Compound  Space group  System  Method  Remark  Result
GaAlTe2  P4/mmm, no. 123  -  OFR2  doubtful  energy of mixing from GaTe and AlTe in the Fm-3m structure -8.508 meV/atom
BaZnTe2O7  Ama2  at 600 K  DFT-r2SCAN  -  median speed (heat carriers along the best direction) 2.1 km/s; median lifetime (heat carriers along the best direction) 2.8 ps
SnCd3Rb2P4  Cm, no. 8  -  DFT-HSE06  -  calculated band gap 0.1 eV
CdNaRbO2  C2/m, no. 12  -  DFT-r2SCAN  doubtful  hole mass (harmonic mean over directions) 1.213 m_e
HfPd5Si  P4/mmm  (112) surface  DFT-r2SCAN  on (112), O next to Hf, H to Hf and Pd  barrier to splitting adsorbed H2O in r2SCAN 0.35 eV; transition-state energy for splitting H2O in r2SCAN -0.68 eV
CoFeTi4  P4/mmm, no. 123  -  DFT-r2SCAN  -  mean interband ε2 from 800 to 2500 nm 32
SnMgCu2Te4  I-4, no. 82  antisite Mg on the Sn sublattice (MgSn), growth conditions giving the lowest defect formation energy  r²SCAN+rVV10 with HSE06 band edges  further charges may be stable  formation energy with Fermi level in mid gap 1.10 eV
Ir5Mg2SiB2  P4/mbm, no. 127  mobile holes (h⁺)  HSE06 + SOC  -  Seebeck coefficient at 900 K (doping 1e+18 per cm³) 10 μV/K; Seebeck coefficient at 900 K (doping 1e+19 per cm³) 10 μV/K; Seebeck coefficient at 900 K (doping 1e+20 per cm³) 9 μV/K
AuAgTeSe3  P2_1/m, no. 11  -  r²SCAN+rVV10  -  colour CIELAB (L*) 73; colour CIELAB (a*) 2; colour CIELAB (b*) -1; colour CIELAB (C*) 2
W2Co2Cu3Ni  Fmmm  -  DFT-r2SCAN  -  volume 12 Å³ per atom
NpNiLa2S5  Cmc2_1, no. 36  -  DFT-r2SCAN  -  field gradient Vzz (Ni) 5.44 ×10²¹ V/m²; field gradient's asymmetry (Ni) 1; quadrupole coupling size (Ni) 21.3 MHz; highest NQR line (Ni) 12.3 MHz
Ga2SrSi2O8 feldspar  -  -  DFT-r2SCAN  -  energy above hull 19 meV/atom; cohesive energy 5.81 eV/atom; density 3.74 g/cm³
MgCuInSn  P3m1  -  SOGGA  doubtful  mean Fermi velocity 9.424 10⁵ m/s
Al3IrMg2  R-3m, no. 166  Ag incorporated on the Ir sublattice (AgIr), 1/8 substitution  MACE-MPA-0 (machine-learned potential)  -  substitution energy 2.2 eV
LaBiS  P4/nmm  -  PBEsol + SOC  -  plasma energy 4.1 eV; root mean square Fermi speed 1.04 ×10⁶ m/s; states of both spins at Fermi level 0.16 per eV per atom; electron phonon coupling lambda 0.18; transport electron phonon coupling 0.19; phonon energy below which half of the transport coupling lies 13 meV
GaLa4PS2  P2/m, no. 10  -  r²SCAN+rVV10  -  electrons per atom (filled shells, La 5d) 2.0; electrons per atom (filled shells, La 4f) 0.1; band centre from the Fermi level (filled shells, La 4f) -2.06 eV; electrons per atom (filled shells, Ga 4s) 1.2; band centre from the Fermi level (filled shells, Ga 4s) -5.40 eV; electrons per atom (filled shells, Ga 4p) 2.1